Computed values

1. Sr2YInTe4 (C2/m, no. 12): r2SCAN theoretical density 5.20 g/cm3, energy above the convex hull of competing phases 54 meV atom⁻¹, atomization energy per atom 3.96 eV per atom
2. Ce2NiCu (Fm-3m, no. 225): r2SCAN theoretical density 7.81 g/cm3, energy above the convex hull of competing phases 165 meV atom⁻¹, atomization energy per atom 4.20 eV per atom, DOS at the Fermi level 1.54 per eV per atom
3. tin dioxide (P-3m1, no. 164): PBE+D3(BJ) theoretical density 6.130 g/cm3, mean nearest-neighbour distance 2.113 angstrom, lattice parameter along the a axis 3.216 angstrom, c-axis length 4.557 angstrom, average distance from the O site to its 3 nearest neighbors 2.113 angstrom; vs experiment: SnO2 (cassiterite, P42/mnm): density 7 g/cm³ (synthetic)
4. La2MnH7 (P3m1, no. 156): PBE theoretical density 4.41 g/cm3, energy above the convex hull of competing phases 39 meV atom⁻¹, atomization energy per atom 3.25 eV per atom
5. CsTl2TaTe4 (I-42m, no. 121): r2SCAN+rVV10 theoretical density 6.57 g/cm3, energy above the convex hull of competing phases 16 meV atom⁻¹, atomization energy per atom 3.56 eV per atom
6. CaZnSn (P63mc, no. 186): r2SCAN theoretical density 5.26 g/cm3, energy above the convex hull of competing phases -56 meV atom⁻¹, atomization energy per atom 2.86 eV per atom, DOS at the Fermi level 0.09 per eV per atom
7. LiCdPO4 (Pna21, no. 33): r2SCAN theoretical density 4.39 g/cm3, energy above the convex hull of competing phases -14 meV atom⁻¹, atomization energy per atom 4.74 eV per atom
8. Rb2PdI5 (Cmmm, no. 65): r2SCAN theoretical density 4.33 g/cm3, energy above the convex hull of competing phases 11 meV atom⁻¹, atomization energy per atom 2.46 eV per atom